Computed values

Formula  Space group  Theory  Result
Ta4NbMo2  Cmmm, No. 65  DFT-PBEsol  conventional cell volume (14 atoms) 243.6 Å³
BaCu2SiSe2Te2  C2, No. 5  r²SCAN+rVV10  unit cell volume 430.1 Å³; number of atoms in the cell 16
WMo2S6  Cm, No. 8  optB88-vdW  unit cell volume 331.9 Å³; number of formula units Z 2
CsCdBi  P4/nmm  DFT-HSE06  conventional cell volume 237.2 Å³; number of atoms in the cell 6